[DFT (LDA)] SrTe2O6 [R3]: energy of formation = -1.8 eV/atom